Simulation summary

With DFT-PBEsol, we obtain for orthorhombic Pb4SSeTe2 (Fmmm, No. 69) an energy relative to the Pmmm order of -33.35 meV/atom.